DFT results

r2SCAN run on SrAu2Be2 in I4/mmm finished: magnetic moment = 0.00 μB per atom
r2SCAN+rVV10 run on Tl2C15F2 in Pm finished: magnetic moment = 0.00 μB per atom
r2SCAN run on Ce2AsON in P3m1 finished: magnetic moment = 0.00 μB per atom
HSE06 run on CaGeO3 in Imma finished: magnetic moment = 0.00 μB per atom
r2SCAN run on Na3SbSeS3 in R3m finished: magnetic moment = 0.00 μB per atom
r2SCAN run on CaRh2Zn3 in P6/mmm finished: magnetic moment = 0.00 μB per atom
r2SCAN+rVV10 run on CsNdS2 in P63/mmc (remark: 4f moments left out) finished: magnetic moment = 0.00 μB per atom
PBEsol run on GaOs2O6 in P42/mnm finished: magnetic moment = 0.00 μB per atom
HSE06+D3 run on ZrSnS3 in Pnma finished: magnetic moment = 0.00 μB per atom
r2SCAN run on SrCo2Ge2O7 in Cmcm finished: magnetic moment = 0.00 μB per atom
r2SCAN run on Ba3Rh4Pb4 in I-43m finished: magnetic moment = 0.00 μB per atom
r2SCAN+rVV10 run on Na2O2·2H2O in C2/m finished: magnetic moment = 0.00 μB per atom
PBE run on anhydrous beryllium sulfate (BeSO4) in P3121 finished: magnetic moment = 0.00 μB per atom
r2SCAN run on Ti2MnPtSb2 in R3m (remark: the magnetic order is undecided) finished: magnetic moment = 0.17 μB per atom
r2SCAN+rVV10 run on discandium trisulfide (Sc2S3) in Immm finished: magnetic moment = 0.00 μB per atom
r2SCAN run on Mg2Cd in I4/mmm finished: magnetic moment = 0.00 μB per atom
r2SCAN run on K2VOF5 in I4mm finished: magnetic moment = 0.00 μB per atom
r2SCAN run on BaSrBiTaO6 in P21 finished: magnetic moment = 0.00 μB per atom
r2SCAN+rVV10 run on BeFe4S5 in P4/n finished: magnetic moment = 0.00 μB per atom
r2SCAN+U run on Ni2GeO4 in Fd-3m finished: magnetic moment = 0.00 μB per atom
r2SCAN run on W4MoGaB2 in I4/mcm finished: magnetic moment = 0.00 μB per atom
r2SCAN+D4 run on SOCl2·H2O in P21 finished: magnetic moment = 0.00 μB per atom
r2SCAN+rVV10 run on BaNi2Ge2 in I4/mmm finished: magnetic moment = 0.00 μB per atom
r2SCAN+rVV10 run on BeHfN2 in P3m1 finished: magnetic moment = 0.00 μB per atom
vdW-DF-cx run on HfGeTe4 in Cmc21 finished: magnetic moment = 0.00 μB per atom
r2SCAN run on AcPd2Zn2 in I4/mmm finished: magnetic moment = 0.00 μB per atom
r2SCAN run on Ir3CuZn2Al2 in P4/mmm finished: magnetic moment = 0.00 μB per atom
PBE run on Lu3O3(BO3) in P-1 finished: magnetic moment = 0.00 μB per atom
PBE run on Al2CO in Pna21 finished: magnetic moment = 0.00 μB per atom
r2SCAN+rVV10 run on AcTaO4 in I41/a finished: magnetic moment = 0.00 μB per atom
r2SCAN run on Th2PtSi3 in C2221 finished: magnetic moment = 0.00 μB per atom
r2SCAN run on Sc5As3P in P4/nmm (remark: the magnetic order is undecided) finished: magnetic moment = 0.05 μB per atom